Computed values

At the r2SCAN level, rhombohedral KZn2BO3Cl2 (R32) shows a refractive index for light polarized perpendicular to the c axis of 1.549 and a refractive index n_c (E ∥ c) of 1.547.
At the r2SCAN level, orthorhombic ordered Ba0.5Sr0.5Al2O4 (Imm2) (remark: without LO-TO splitting) shows a highest Γ-point phonon frequency of 911 cm^-1.
At the r2SCAN with HSE06 band edges level, Mg on Li's site in beta-Li3PO4 (Pmn21) (site 2a at 0 0.16 0) shows a (1+/0) defect level above the top of the valence band of 6.99 eV, a (1+/0) defect level below the bottom of the conduction band of 1.02 eV, a (0/1-) defect level above the top of the valence band of 7.97 eV and a (0/1-) defect level below the bottom of the conduction band of 0.04 eV.
According to r2SCAN, a (30-31)-oriented hexagonal Zr2Hf3Sc surface (P-62m) has a γ_surf of 1.93 J m-2.
At the r2SCAN+U level, CrVMo2O6 (R3) shows a Δa/a_0 in percent at a ΔV/V_0 of 1% of 0.34 and an axial strain ε_c (%) at a volume strain of 1% of 0.33.
According to r2SCAN+rVV10, monoclinic Sc3YTe2 (C2/m) has a theoretical band gap of 0.00 eV.
According to r2SCAN+rVV10, monoclinic C2H5NaO6P2Zn (P21/c) has a zz component of the Na electric-field-gradient tensor in its principal axis system of -1.18 ×10²¹ V/m², an electric field gradient asymmetry η at the sodium nucleus of 0.91, a magnitude of e²qQ/h at the Na site of 2.96 MHz, a highest-frequency Na NQR line of 1.67 MHz, a zz component of the Zn electric-field-gradient tensor in its principal axis system of 2.48 ×10²¹ V/m² and an electric field gradient asymmetry η at the zinc nucleus of 0.62.
At the r2SCAN with HSE06 band edges level, the Ti_{Ta} defect in monoclinic Ta2O5 (Cm) (site 2a at 0.48 0 0.45, in the growth that favours it most) shows a defect formation energy at mid-gap of 0.31 eV.